At the r2SCAN+rVV10 level, CaPbS2 (Fd-3m) shows a net moment of 0.00 μB/formula unit.
According to r2SCAN+rVV10, CsZnAs (P4/nmm) has a net moment of 0.00 μB/formula unit.
At the DFT-r2SCAN level, Wadsley–Roth Nb9O21(PO4) (I-4) shows a net moment of 0.00 μB/formula unit.
At the DFT-PBEsol level, PrPtGa3 (I-4m2) (remark: another spin order may be lower) shows a net moment of 2.17 μB/formula unit.
According to DFT-r2SCAN, Ca3Co4Ge4 (I-43m) has a net moment of 0.00 μB/formula unit.
At the DFT-r2SCAN level, Mn2CoAl (Fm-3m) shows a net moment of 8.3 μB/formula unit.
At the r2SCAN+rVV10 level, Tl4TbTe5 (P3m1) (remark: 4f moments left out; the magnetic order is undecided) shows a net moment of 0.64 μB/formula unit.
According to r2SCAN+rVV10, AlSbF6 (R-3) has a net moment of 0.00 μB/formula unit.
At the r2SCAN+rVV10 level, Li5InO4 (I-42m) shows a net moment of 0.00 μB/formula unit.
According to DFT-r2SCAN, zircon-type ScVO4 (I41/amd) has a net moment of 0.00 μB/formula unit.
According to r2SCAN+U, Ag2NiFeF7 (Imma) has a net moment of 3.00 μB/formula unit.
According to DFT-r2SCAN, Ti4Co7Si4 (P-43m) has a net moment of 5.12 μB/formula unit.
At the DFT-r2SCAN level, LiCuO2 (Fd-3m) shows a net moment of 2.0 μB/formula unit.
According to DFT-r2SCAN, Ni2CoGa (I4/mmm) has a net moment of 2.23 μB/formula unit.
According to DFT-r2SCAN, HgPb4 (I4/m) has a net moment of 0.00 μB/formula unit.
According to DFT-PBEsol, LaCrS3 (R-3) has a net moment of 0.00 μB/formula unit.
At the DFT-r2SCAN level, Sr6CoRuSi (P21/m) shows a net moment of 0.00 μB/formula unit.
According to DFT-PBEsol, TiPtIn (P-62m) has a net moment of 0.30 μB/formula unit.
At the r2SCAN+U+rVV10 level, Rb2CuHgBr6 (P21/c) shows a net moment of 0.00 μB/formula unit.
According to DFT-r2SCAN, Sc3FeRu4 (P4/mmm) has a net moment of 0.00 μB/formula unit.
According to HSEsol, Li2CdGeSe4 (P-42m) has a net moment of 0.00 μB/formula unit.
At the DFT-r2SCAN level, La17FeSn6O36 (P1) (remark: the magnetic order is undecided) shows a net moment of 5.00 μB/formula unit.
At the DFT-r2SCAN level, Sr3(AsO4)2 (R-3m) shows a net moment of 0.00 μB/formula unit.
At the r2SCAN+rVV10 level, CdZn2BeTe4 (Pmn21) shows a net moment of 0.00 μB/formula unit.
At the DFT-PBE level, IrNi3 (Pmm2) shows a net moment of 1.90 μB/formula unit.
According to r2SCAN+rVV10, LiTl2WCl6 (Fm-3m) has a net moment of 0.00 μB/formula unit.
At the DFT-r2SCAN level, Be2Si4C5 (R3m) shows a net moment of 0.00 μB/formula unit.
At the r2SCAN+U+rVV10 level, Mn3FeCl8 (C2/m) shows a net moment of 0.00 μB/formula unit.
According to r2SCAN+rVV10, Ba2Ni2Si (R-3m) (remark: the magnetic order is undecided) has a net moment of 0.9 μB/formula unit.
According to r2SCAN+D4, ZnAl (R-3m) has a net moment of 0.00 μB/formula unit.
According to DFT-r2SCAN, Mo2RuB2 (Pnnm) has a net moment of 0.00 μB/formula unit.
According to PBE+U, Sr3SbFeO6 (R-3c) (remark: another spin order may be lower) has a net moment of 4.65 μB/formula unit.